First-principles data

According to DFT (r2SCAN), Ba2MgO2F2 in I4/mmm has a cell volume V (14 atoms) of 226.7 Å³.

According to DFT (r2SCAN), SrPd12P6 (strontium palladium phosphide) in No. 166 has a cell volume V (hexagonal axes) of 929.1 Å³ and a number of atoms in the cell of 57.

According to r2SCAN+U, LiAlCrVO7 in No. 1 has a cell volume V of 120.7 Å³, a number of atoms in the cell of 11 and a volume per atom of 10.97 Å³.

According to SevenNet-0 (machine-learned potential), CoCuW2P4 (cobalt copper tungsten phosphide) in No. 164 has a cell volume V of 111.1 Å³ and a number of atoms in the cell of 8.

According to DFT (r2SCAN), Co2AlO4 (cobalt aluminum oxide) in No. 74 (remark: not the ground state) has a cell volume V (Z = 4) of 271.2 Å³.

According to PET-MAD-S 1.6+D3(BJ) (machine-learned potential), Cd2SeS in P-4m2 has a cell volume V of 106.5 Å³, a number of formula units Z of 1 and a volume per atom of 26.61 Å³.

According to DFT (PBEsol), lanthanum lutetium oxide in No. 167 has a cell volume V (hexagonal axes, Z = 6) of 435.8 Å³.

According to CHGNet 0.3.0 (machine-learned potential), HfZr2VO8 (hafnium zirconium vanadium oxide) in No. 38 has a cell volume V of 271.9 Å³, a number of formula units Z of 2 and a volume per atom of 11.33 Å³.

At the DFT (LDA) level, silica in No. 46 shows a cell volume V of 397.7 Å³ and a number of atoms in the cell of 24.

At the rev-vdW-DF2 level, CdSnSe2 in P4mm shows a cell volume V of 108.7 Å³ and a number of formula units Z of 1.

At the DFT (PBEsol) level, pseudocubic Si3P4 in No. 215 shows a cell volume V of 127.4 Å³, a number of formula units Z of 1 and a volume per atom of 18.20 Å³.

According to DFT (r2SCAN), intermetallic Nb2RuMo in No. 47 has a cell volume V of 64.70 Å³ and a number of formula units Z of 1.

According to vdW-DF-cx, LiCu3Ti2O6 (lithium copper titanium oxide) in No. 12 has a cell volume V (Z = 2) of 264.2 Å³.

At the HSEsol level, CaCu2SiTe4 in No. 121 shows a cell volume V (Z = 2) of 460.4 Å³.

At the MS2 level, CuHg(SeO3)2 in No. 14 shows a cell volume V of 597.6 Å³ and a number of formula units Z of 4.

According to MACE-MPA-0 (machine-learned potential), Mg3ZnS3Se in P3m1 has a cell volume V (8 atoms) of 187.4 Å³.

According to rev-vdW-DF2, HfTi2Te6 in P-31m has a cell volume V of 248.6 Å³ and a number of formula units Z of 1.

At the DFT (PBEsol) level, rock-salt lithium iodide shows a cell volume V of 205.6 Å³ and a number of formula units Z of 4.

According to DFT (r2SCAN), Nd2CrN2S in No. 59 has a cell volume V (12 atoms) of 201.5 Å³.

According to DFT (r2SCAN), Y6C3Se2 in No. 12 has a cell volume V of 471.9 Å³, a number of atoms in the cell of 22 and a volume per atom of 21.45 Å³.

According to revTPSS, GaAlO3 (gallium aluminum oxide) in No. 221 has a cell volume V of 48.14 Å³ and a number of formula units Z of 1.

According to PET-MAD-S 1.6 (machine-learned potential), Sc2Ta2GaAs (scandium tantalum gallium arsenide) in No. 22 has a cell volume V (Z = 4) of 428.7 Å³ and a volume per atom of 17.86 Å³.

According to r2SCAN+D3(BJ), selenium trioxide in No. 14 has a cell volume V of 230.0 Å³ and a number of formula units Z of 4.

According to r2SCAN+rVV10, KB3S5 in No. 1 has a cell volume V (9 atoms) of 180.9 Å³.